DFT results

- V4HO5 in C2, monoclinic: HSE06 unit cell volume 200.0 Å³, number of atoms in the cell 20, volume per atom 10.00 Å³